First-principles data

1. CaSrF4 [I4_1/amd, #141]: r²SCAN unit cell volume 354.6 Å³, number of formula units Z 4, volume per atom 14.78 Å³
2. K3Rb3Te2F2 [Fmmm, #69]: LDA unit cell volume 1155 Å³, number of formula units Z 4
3. PdZn3 [Pmmn]: r²SCAN unit cell volume (Z = 2) 111.0 Å³
4. SnNiPdZr [F-43m, #216]: mBEEF unit cell volume (Z = 4) 264.1 Å³
5. Al6Cu4Ca [P-6m2, #187]: r²SCAN unit-cell volume (11 atoms) 170.7 Å³
6. Pd5IrSi3 [I-4m2, #119]: HISS unit-cell volume (18 atoms) 268.2 Å³
7. In3AuSr2 [Cm, #8]: r²SCAN cell volume (12 atoms) 337.8 Å³
8. ZnTlAlO4 [R3m]: PW91 volume of the unit cell (hexagonal axes, Z = 3) 258.8 Å³